Computed values

compound & space group & method & result \\
\hline
RbK2NaCl4 & P2/m & HSE12s & volume of the unit cell 245.7 Å³; number of atoms in the cell 8 \\
SrAu2S2 & I4_1/amd, tetragonal & r2SCAN & unit cell volume (Z = 4) 488.6 Å³; volume per atom 24.43 Å³ \\
rock-salt LuSe & Fm-3m, cubic & PBE+D3 & unit-cell volume 175.7 Å³; number of formula units Z 4 \\
Mg5HgS4Se2 & P3m1 & r2SCAN & unit cell volume 291.8 Å³; number of formula units Z 1 \\
Zr6Co16Ga6Al & Fm-3m, cubic & PBE & volume of the conventional unit cell (116 atoms) 1581 Å³ \\
Mn2STe & R-3m, rhombohedral & MACE-MPA-0 (machine-learned potential) & unit cell volume (hexagonal axes) 238.4 Å³; number of formula units Z 3 \\
CdBiS2Cl & C2/m, monoclinic & r2SCAN+D3(BJ) & unit cell volume (Z = 4) 474.0 Å³; volume per atom 23.70 Å³ \\
PbO2 & I4_1/amd, tetragonal & PBEsol & conventional cell volume (Z = 4) 193.7 Å³ \\
ordered Cd0.125Zn0.875O & Cm, monoclinic & HSE06 & unit cell volume (32 atoms) 397.8 Å³ \\
Sr2GaTe4 & P2_1/m, monoclinic & PET-OMAD-S (machine-learned potential) & cell volume (Z = 2) 451.4 Å³; volume per atom 32.25 Å³ \\
CsZnAs & P-6m2 & MACE-MPA-0 (machine-learned potential) & unit cell volume 95.91 Å³; number of atoms in the cell 3 \\
MnNiTi2O6 & R3, rhombohedral & PBE+U & unit cell volume (hexagonal axes) 323.7 Å³; number of formula units Z 3 \\
PbSnSTe & P4/mmm, tetragonal & r2SCAN & volume of the conventional unit cell (Z = 1) 119.4 Å³ \\
Ag7Ga2Al2 & Imm2, orthorhombic & r2SCAN & conventional cell volume (Z = 2) 374.7 Å³ \\
Mg3SSeTe & Imm2 & WC & cell volume V (Z = 2) 331.6 Å³; volume per atom 27.63 Å³ \\
Zn4TeSSe2 & Cm, monoclinic & PET-OMAD-S (machine-learned potential) & volume of the unit cell 366.0 Å³; number of atoms in the cell 16 \\
Cu3Cd3P4 & P-43m, cubic & SevenNet-0 (machine-learned potential) & unit cell volume 190.0 Å³; number of atoms in the cell 10; volume per atom 19.00 Å³ \\
AuGa15As15I & Cm, monoclinic & r2SCANh & unit cell volume (Z = 2) 1491 Å³ \\
hexagonal Rb3Sb & P63/mmc & r2SCAN+rVV10 & unit cell volume 383.1 Å³; number of atoms in the cell 8; volume per atom 47.89 Å³ \\
Pb2ZrHfO6 & Amm2 & PBEsol & cell volume 284.2 Å³; number of formula units Z 2 \\
Ti3N2 & R3m & PET-MAD-S 1.6 (machine-learned potential) & conventional cell volume (hexagonal axes) 168.9 Å³; number of formula units Z 3 \\
NiAgIn4 & P4/mmm, tetragonal & HSE06 & unit cell volume 130.8 Å³; number of formula units Z 1 \\
GaBN2 & Pmm2, orthorhombic & r2SCAN+rVV10 & conventional cell volume (Z = 2) 88.96 Å³ \\
Pr2Co3Ga9 & Cmcm, orthorhombic & PBE & volume of the unit cell (56 atoms) 934.1 Å³; volume per atom 16.68 Å³ \\